r2SCAN run on Ca3 La1 S4 [Cmmm] finished: unit cell volume (Z = 2) = 379.4 Å³